Cmce Bi2TeO6(010) on F-43m ZnS(100) by r2SCAN+rVV10 with HSE06 band edges -> ΔEv (Bi2TeO6 relative to ZnS) -1.71 eV, ΔEc (Bi2TeO6 relative to ZnS) -2.15 eV
AlP(110) [F-43m]/Ge(110) [Fd-3m] heterojunction, lattice match 3 by r2SCAN+rVV10 with dielectric-dependent hybrid r2SCAN band edges (remark: this method missed its lab check) -> ΔEv (AlP relative to Ge) -1.93 eV, ΔEc (AlP relative to Ge) 0.00 eV
ZnS(110) [F-43m]/NbRuSb(110) [F-43m] heterojunction by r2SCAN+rVV10 with HSE06 band edges -> ΔEv (ZnS relative to NbRuSb) -1.73 eV, ΔEc (ZnS relative to NbRuSb) 0.68 eV
SiC(110) [F-43m]/CoSb3(110) [Im-3] heterojunction by r2SCAN+rVV10 with HSE06 band edges -> ΔEv (SiC relative to CoSb3) -1.78 eV, ΔEc (SiC relative to CoSb3) -0.35 eV
SrTiN2(001) [P4/nmm]/Ge(110) [Fd-3m] heterojunction, lattice match 2 by r2SCAN+rVV10 with HSE06 band edges -> ΔEv (SrTiN2 relative to Ge) -0.391 eV, ΔEc (SrTiN2 relative to Ge) 0.855 eV
AlGaAs2(100) [P-4m2] [zincblende (110)]/CaF2(110) [Fm-3m] heterojunction by r2SCAN+rVV10 with HSE06 band edges -> ΔEv (AlGaAs2 relative to CaF2) 6.79 eV, ΔEc (AlGaAs2 relative to CaF2) -0.95 eV
SiO2(10-10) [P3_221]/SnSe(100) [Pnma] heterojunction by r2SCAN+rVV10 with HSE06 band edges -> ΔEv (SiO2 relative to SnSe) -3.80 eV, ΔEc (SiO2 relative to SnSe) 3.08 eV
Aea2 Si2CN4(100) on Pbcm PbO(100) by r2SCAN+rVV10 with HSE06 band edges -> ΔEv (Si2CN4 relative to PbO) -1.62 eV, ΔEc (Si2CN4 relative to PbO) 1.25 eV